Computed values

compound & symmetry & functional & remark & result \\
\hline
trigonal H7Li10Rh2 & P-3m1 & PBEsol & - & volume of the unit cell (19 atoms) 174.2 Å³; volume per atom 9.170 Å³ \\
tetragonal BiOPSr4 & I4mm & r2SCAN & - & cell volume 411.8 Å³; number of atoms in the cell 14; volume per atom 29.42 Å³ \\
CaIr2In2 & I4/mmm & TPSS & - & cell volume V 218.2 Å³; number of formula units Z 2 \\
tetragonal Fe7Pd6Pt & P4/mmm & MACE-MPA-0 (machine-learned potential) & - & unit cell volume 196.5 Å³; number of formula units Z 1; volume per atom 14.04 Å³ \\
Cs13Bi3F4 & Im-3m & r2SCAN & - & cell volume V (40 atoms) 1743 Å³ \\
tetragonal NbO6Pb2Ti & P4/mmm & PBE & - & cell volume V 132.1 Å³; number of formula units Z 1; volume per atom 13.21 Å³ \\
orthorhombic AgAsRb2Se4 & Fddd & PBE & - & unit-cell volume 2213 Å³; number of atoms in the cell 64; volume per atom 34.58 Å³ \\
melilite-type Al2Ca2GeO7 & - & r2SCAN & - & conventional cell volume (Z = 2) 307.7 Å³ \\
triclinic Ba2GeSiTe6 & P1 & PBEsol & - & unit cell volume 350.0 Å³; number of formula units Z 1 \\
orthorhombic Cd4S3Se & Amm2 & PBEsol & - & unit cell volume 408.3 Å³; number of formula units Z 2 \\
BaBiAs2 & C2/m & r²SCAN+rVV10 & - & volume of the unit cell (16 atoms) 488.2 Å³ \\
tetragonal cadmium arsenide & I4_1/acd & r²SCANh & - & cell volume V (160 atoms) 4136 Å³ \\
tetragonal O4TiW & I4_1md & r2SCAN & - & unit cell volume 262.6 Å³; number of atoms in the cell 24 \\
S & I4/mmm & rVV10 & - & volume of the unit cell (4 atoms) 91.09 Å³ \\
orthorhombic BiS3Sc4 & Pmmm & PBEsol & - & cell volume V 155.6 Å³; number of formula units Z 1 \\
rhombohedral ordered In0.5Al0.5 & R-3m & PET-OMat-S (machine-learned potential) & doubtful: it relaxed to a cell whose proportions differ from the given one's by over 8% & unit-cell volume (hexagonal axes) 132.8 Å³; number of atoms in the cell 6 \\
orthorhombic AlIn3P3Sb & Amm2 & PBE & - & volume of the conventional unit cell (16 atoms) 433.3 Å³ \\
orthorhombic CaMn2O7V2 & Cmc2_1 & PBE+U & - & unit-cell volume 539.0 Å³; number of formula units Z 4 \\
Rb2Cu2Mn2TeS3 & C2 & PET-OMat-S (machine-learned potential) & not the ground state & unit-cell volume 487.6 Å³; number of formula units Z 2 \\
orthorhombic MoO6W & Amm2 & rev-vdW-DF2 & - & volume of the unit cell 203.7 Å³; number of formula units Z 2 \\
2H-niobium disulfide & P6_3/mmc & r2SCAN & - & cell volume V (6 atoms) 123.0 Å³ \\
tetragonal Ba2NbO6Tl & I4/m & PBEsol & - & cell volume V 294.1 Å³; number of atoms in the cell 20 \\
hexagonal GeMoRu & P-6m2 & HSE06 & - & volume of the conventional unit cell 42.90 Å³; number of formula units Z 1 \\
tetragonal CoFePd6 & P4/mmm & PET-OMat-S (machine-learned potential) & - & unit cell volume (Z = 1) 116.4 Å³ \\
trigonal Hf2S3SnTe3 & P3m1 & LDA & - & cell volume 222.3 Å³; number of formula units Z 1 \\
Tm3NiAl3Si2 & P-62m & r2SCAN & - & volume of the unit cell (Z = 1) 162.1 Å³ \\
orthorhombic AsO4Ta & Cmmm & MACE-MPA-0 (machine-learned potential) & - & cell volume V (12 atoms) 150.1 Å³ \\
trigonal C4TaTi2W & P3m1 & r²SCAN+SOC & - & volume of the conventional unit cell (Z = 1) 86.58 Å³; volume per atom 10.82 Å³ \\
tetragonal GeSe5Zn4 & I4 & vdW-DF2 & - & cell volume V 478.9 Å³; number of formula units Z 2; volume per atom 23.95 Å³ \\
trigonal In2PtRh3Y2 & P3m1 & r2SCAN & - & cell volume V (Z = 1) 156.3 Å³ \\
orthorhombic CScSiTc2 & Cmcm & r2SCAN & - & unit cell volume 279.6 Å³; number of atoms in the cell 20 \\
monoclinic AlCa3Ga2NbO14Si2 & C2 & r2SCAN & - & cell volume 558.9 Å³; number of formula units Z 2; volume per atom 12.15 Å³ \\